First-principles data

- CoMnWO6 (P-31c), at 600 K: r²SCAN+U third-order force as a percentage of the second-order force for classical thermal displacements 20, four-phonon percentage of the total scattering rate of heat-carrying phonons 9, off-diagonal contribution to lattice thermal conductivity in percent 15
- monoclinic LaAlTe3 (C2/m, #12), calculated at 600 K: r²SCAN+rVV10 third-order force as a percentage of the second-order force for classical thermal displacements 26, four-phonon percentage of the total scattering rate of heat-carrying phonons 10, off-diagonal contribution to lattice thermal conductivity in percent 20